crystal & space group & case & functional & remark & result \\
\hline
Li₃SmSb₂ (lithium samarium antimonide) & P-3m1 & Fe_Li, 2d (1/3, 2/3, z) with z = 0.15, growth limit where the defect's ΔHf is lowest & r2SCAN with HSE06 band edges & further charges may be stable & defect formation energy at mid-gap 0.93 eV \\
CaMnTeSO₈ & P3m1 & at the lattice parameters of CaMgTeSO₈ & r²SCAN & - & total magnetic moment per atom 0.42 μB/atom \\
Y-Mg-Rh compound YMg₃Rh₈ & R3m & - & r²SCAN & - & elastic stiffness C11 266 GPa; elastic stiffness C12 124 GPa; elastic stiffness C13 110 GPa; elastic stiffness C33 273 GPa; elastic stiffness C44 58.8 GPa; elastic stiffness C14 -18.0 GPa \\
Ba₃Mn₂TaO₉ (barium manganese tantalum oxide) & C2/m & - & HSE & - & clamped-ion dielectric permittivity ε(∞) 7.22; refractive index 2.69; n_max − n_min 0.873; R (below Eg) 0.209; αe 31.1 Å³ per formula unit \\
Cs₂RbInCl₆ (cesium rubidium indium chloride) & Pmmn & - & r2SCAN+rVV10 & - & heat of formation -2.03 eV/atom \\
SrIn₄Ge₂ (strontium indium germanide) & Cmmm & - & r²SCAN & - & avg. Bader vol. (Sr) 21.0 Å³; avg. Bader vol. (In) 26.2 Å³; avg. Bader vol. (Ge) 28.8 Å³ \\
LuNiSn & Pnma & - & r²SCAN & - & real part of the dielectric constant at a wavelength of 633 nm 1.9; absorptive part ε2 of the complex permittivity for 633 nm light 17 \\
YZnPO & R-3m & - & r²SCAN & - & sum of the elastic compliance constants s11 and s12 at 0 K 4.13 1/TPa; elastic compliance S13 at 0 K -1.19 1/TPa; elastic compliance S33 at 0 K 5.94 1/TPa \\
Mo₂ReS₄Se₂ & Cm & under biaxial strain of +1.5% in the (001) plane, other dimensions fixed & rev-vdW-DF2 & - & theoretical band gap 0.00 eV \\
Rb₃Pd₂O₆ (rubidium palladium oxide) & R-3 & - & r²SCAN & - & charge-current spin polarization Pj -100 % \\
Ca-La-Sn compound CaLaSn₄ & Cmcm & - & r²SCAN & - & mean atomic volume 29.5 Å3/atom \\
Yb₂(CN₂)₃ & R-3c & - & r²SCAN & - & NV (300 K) 3.4e+19 cm⁻³; splitting between the top valence band and the next same-spin band 0.07 eV; energy spacing ΔE between the α- and β-spin valence-band tops 0.18 eV \\